DFT results

crystal; space group; theory; result
La2Ni3RuSb4; P-4m2, no. 115; DFT-r2SCAN; "number of 5d electrons per lanthanum atom in filled states 2.3; mean energy of the filled lanthanum 5d states measured from the Fermi level -2.69 eV; number of 4f electrons per lanthanum atom in filled states 0.2; mean energy of the filled lanthanum 4f states measured from the Fermi level -1.72 eV; number of 3d electrons per nickel atom in filled states 8.9; mean energy of the filled nickel 3d states measured from the Fermi level -2.08 eV"
Am3SbO7; P-1, no. 2; DFT-r2SCAN; "number of 5p electrons per antimony atom in filled states 1.1; barycentre of the filled part of the Sb 5p band referenced to the valence band edge Ev -6.90 eV; number of 2p electrons per oxygen atom in filled states 4.8; barycentre of the filled part of the O 2p band referenced to the valence band edge Ev -4.58 eV"
LiRuO4; Cmcm; DFT-r2SCAN; "number of 4d electrons per ruthenium atom in filled states 5.2; mean energy of the filled ruthenium 4d states measured from the Fermi level -7.00 eV; number of 2p electrons per oxygen atom in filled states 4.7; mean energy of the filled oxygen 2p states measured from the Fermi level -4.34 eV"
SrSnS2; P21/c; r2SCAN+rVV10; "number of 5s electrons per tin atom in filled states 1.7; barycentre of the filled part of the Sn 5s band referenced to the valence band edge Ev -5.62 eV; number of 5p electrons per tin atom in filled states 1.9; number of 3p electrons per sulfur atom in filled states 5.0; barycentre of the filled part of the S 3p band referenced to the valence band edge Ev -2.73 eV"
PtO2; Cmce; r2SCAN+rVV10; "number of 5d electrons per platinum atom in filled states 7.6; barycentre of the filled part of the Pt 5d band referenced to the valence band edge Ev -3.70 eV; number of 2p electrons per oxygen atom in filled states 4.8; barycentre of the filled part of the O 2p band referenced to the valence band edge Ev -4.25 eV"
TlSr2OsO6; P1, no. 1; DFT-r2SCAN; "number of 2p electrons per oxygen atom in filled states 4.9; barycentre of the filled part of the O 2p band referenced to the valence band edge Ev -3.47 eV"
Li2PdF6; P42/mnm, no. 136; DFT-r2SCAN; "number of 4d electrons per palladium atom in filled states 7.5; barycentre of the filled part of the Pd 4d band referenced to the valence band edge Ev -3.31 eV; number of 2p electrons per fluorine atom in filled states 5.6; barycentre of the filled part of the F 2p band referenced to the valence band edge Ev -2.62 eV"
Ca4CdSe5; R-3m, no. 166; r2SCAN+rVV10; "number of 4d electrons per cadmium atom in filled states 10; barycentre of the filled part of the Cd 4d band referenced to the valence band edge Ev -7.76 eV; number of 4p electrons per selenium atom in filled states 5.4; barycentre of the filled part of the Se 4p band referenced to the valence band edge Ev -1.62 eV"
C21H14O2S; P21; r2SCAN+rVV10; "number of 3p electrons per sulfur atom in filled states 3.9; barycentre of the filled part of the S 3p band referenced to the valence band edge Ev -3.21 eV"
CaIrAl5; P4/mmm, no. 123; DFT-r2SCAN; "number of 5d electrons per iridium atom in filled states 8.2; mean energy of the filled iridium 5d states measured from the Fermi level -3.60 eV; number of 3p electrons per aluminum atom in filled states 2.2; mean energy of the filled aluminum 3p states measured from the Fermi level -3.25 eV"
Sr4Tl3Pb; I4/mmm, no. 139; DFT-r2SCAN; "number of 6p electrons per lead atom in filled states 3.5; mean energy of the filled lead 6p states measured from the Fermi level -1.58 eV"
Al2Te2O7; C2/c; DFT-r2SCAN; "number of 3p electrons per aluminum atom in filled states 0.7; barycentre of the filled part of the Al 3p band referenced to the valence band edge Ev -4.24 eV; number of 5s electrons per tellurium atom in filled states 1.4; barycentre of the filled part of the Te 5s band referenced to the valence band edge Ev -8.37 eV; number of 5p electrons per tellurium atom in filled states 1.9; barycentre of the filled part of the Te 5p band referenced to the valence band edge Ev -4.79 eV"
Rb2Sc2PaS6; C2/m; r2SCAN+rVV10; "number of 4p electrons per rubidium atom in filled states 6.0; barycentre of the filled part of the Rb 4p band referenced to the valence band edge Ev -12.28 eV; number of 3d electrons per scandium atom in filled states 1.6; number of 6d electrons per protactinium atom in filled states 2.4; number of 5f electrons per protactinium atom in filled states 1.8; barycentre of the filled part of the Pa 5f band referenced to the valence band edge Ev -1.43 eV"
ZrAg2; Cmcm, no. 63; DFT-r2SCAN; "number of 4d electrons per zirconium atom in filled states 3.2; mean energy of the filled zirconium 4d states measured from the Fermi level -2.18 eV; number of 4d electrons per silver atom in filled states 9.7; mean energy of the filled silver 4d states measured from the Fermi level -5.52 eV"
Mg2Zn; I4/mcm, no. 140; DFT-r2SCAN; "number of 3d electrons per zinc atom in filled states 10; mean energy of the filled zinc 3d states measured from the Fermi level -7.75 eV"
fcc ScH2; -; DFT-r2SCAN; "number of 3d electrons per scandium atom in filled states 2.0; mean energy of the filled scandium 3d states measured from the Fermi level -2.95 eV; number of 1s electrons per hydrogen atom in filled states 1.2; mean energy of the filled hydrogen 1s states measured from the Fermi level -5.45 eV"
Hf4GeAs; P4/mcc, no. 124; DFT-r2SCAN; "number of 5d electrons per hafnium atom in filled states 3.1; mean energy of the filled hafnium 5d states measured from the Fermi level -2.08 eV; number of 4s electrons per germanium atom in filled states 1.2; mean energy of the filled germanium 4s states measured from the Fermi level -9.51 eV; number of 4p electrons per germanium atom in filled states 3.0; mean energy of the filled germanium 4p states measured from the Fermi level -3.63 eV"
Hf2Si; P-62m, no. 189; DFT-r2SCAN; "number of 5d electrons per hafnium atom in filled states 3.1; mean energy of the filled hafnium 5d states measured from the Fermi level -1.84 eV; number of 3p electrons per silicon atom in filled states 3.0; mean energy of the filled silicon 3p states measured from the Fermi level -2.96 eV"
MnCo4Ga3; R-3m; DFT-r2SCAN; "number of 4p electrons per gallium atom in filled states 2.5; mean energy of the filled gallium 4p states measured from the Fermi level -4.20 eV"
Y4BiPSe2; P2/m, no. 10; r2SCAN+rVV10; "number of 4d electrons per yttrium atom in filled states 2.1; number of 6s electrons per bismuth atom in filled states 1.5; mean energy of the filled bismuth 6s states measured from the Fermi level -11.51 eV; number of 6p electrons per bismuth atom in filled states 3.8; mean energy of the filled bismuth 6p states measured from the Fermi level -2.80 eV; number of 3p electrons per phosphorus atom in filled states 4.0"
La4CoRu3Si4; P-4m2, no. 115; DFT-r2SCAN; "number of 5d electrons per lanthanum atom in filled states 2.3; mean energy of the filled lanthanum 5d states measured from the Fermi level -1.96 eV; number of 4f electrons per lanthanum atom in filled states 0.2; mean energy of the filled lanthanum 4f states measured from the Fermi level -1.78 eV; number of 3d electrons per cobalt atom in filled states 7.9; mean energy of the filled cobalt 3d states measured from the Fermi level -1.76 eV"
AgTe3; I4/mmm, no. 139; r2SCAN+rVV10; "number of 4d electrons per silver atom in filled states 9.9; mean energy of the filled silver 4d states measured from the Fermi level -4.36 eV; number of 5s electrons per tellurium atom in filled states 1.9; mean energy of the filled tellurium 5s states measured from the Fermi level -11.65 eV; number of 5p electrons per tellurium atom in filled states 4.2; mean energy of the filled tellurium 5p states measured from the Fermi level -3.42 eV"
MnRh6Sn; P4/mmm; DFT-r2SCAN; "number of 3d electrons per manganese atom in filled states 5.5; mean energy of the filled manganese 3d states measured from the Fermi level -2.82 eV; number of 4d electrons per rhodium atom in filled states 8.3; mean energy of the filled rhodium 4d states measured from the Fermi level -2.67 eV; number of 5s electrons per tin atom in filled states 1.3; mean energy of the filled tin 5s states measured from the Fermi level -8.59 eV"
RbHoSiSe4; P21/m, no. 11; r2SCAN+rVV10; "number of 4p electrons per rubidium atom in filled states 6.0; barycentre of the filled part of the Rb 4p band referenced to the valence band edge Ev -10.68 eV; number of 5d electrons per holmium atom in filled states 1.7; number of 3p electrons per silicon atom in filled states 2.3; number of 4p electrons per selenium atom in filled states 4.7; barycentre of the filled part of the Se 4p band referenced to the valence band edge Ev -2.15 eV"
C13H20BrNO2; P-1, no. 2; r2SCAN+rVV10; "number of 2p electrons per carbon atom in filled states 2.9; barycentre of the filled part of the C 2p band referenced to the valence band edge Ev -4.81 eV; number of 1s electrons per hydrogen atom in filled states 0.7; barycentre of the filled part of the H 1s band referenced to the valence band edge Ev -5.30 eV; number of 2p electrons per oxygen atom in filled states 4.7; barycentre of the filled part of the O 2p band referenced to the valence band edge Ev -3.38 eV"
Ca2Mg3Au4; P21/c, no. 14; DFT-r2SCAN; "number of 5d electrons per gold atom in filled states 9.8; mean energy of the filled gold 5d states measured from the Fermi level -4.93 eV"
Tc2O3F2; P-1; DFT-r2SCAN; "number of 4d electrons per technetium atom in filled states 4.8; barycentre of the filled part of the Tc 4d band referenced to the valence band edge Ev -3.83 eV; number of 2p electrons per oxygen atom in filled states 4.8; barycentre of the filled part of the O 2p band referenced to the valence band edge Ev -4.82 eV; number of 2p electrons per fluorine atom in filled states 5.6; barycentre of the filled part of the F 2p band referenced to the valence band edge Ev -5.79 eV"
TlAg2GaTe4; I-4, no. 82; r2SCAN+rVV10; "number of 6s electrons per thallium atom in filled states 1.4; barycentre of the filled part of the Tl 6s band referenced to the valence band edge Ev -6.78 eV; number of 6p electrons per thallium atom in filled states 1.6; number of 4d electrons per silver atom in filled states 9.9; barycentre of the filled part of the Ag 4d band referenced to the valence band edge Ev -3.97 eV; number of 4s electrons per gallium atom in filled states 1.2"
Y3Rh4Ge13; Pm-3n, no. 223; DFT-r2SCAN; "number of 4p electrons per germanium atom in filled states 2.6; mean energy of the filled germanium 4p states measured from the Fermi level -3.56 eV"
Zr4InGe; P4/mcc, no. 124; DFT-r2SCAN; "number of 4d electrons per zirconium atom in filled states 3.1; mean energy of the filled zirconium 4d states measured from the Fermi level -1.16 eV; number of 5s electrons per indium atom in filled states 1.1; mean energy of the filled indium 5s states measured from the Fermi level -5.99 eV; number of 5p electrons per indium atom in filled states 2.5; mean energy of the filled indium 5p states measured from the Fermi level -2.16 eV"
La4Sn2Sb; I-42d; DFT-r2SCAN; "number of 5d electrons per lanthanum atom in filled states 2.0; mean energy of the filled lanthanum 5d states measured from the Fermi level -1.97 eV; number of 4f electrons per lanthanum atom in filled states 0.1; mean energy of the filled lanthanum 4f states measured from the Fermi level -1.43 eV; number of 5s electrons per tin atom in filled states 1.4; mean energy of the filled tin 5s states measured from the Fermi level -7.00 eV"
Al2AmTe4; P4/nbm, no. 125; r2SCAN+rVV10; "number of 5p electrons per tellurium atom in filled states 4.4; barycentre of the filled part of the Te 5p band referenced to the valence band edge Ev -3.36 eV"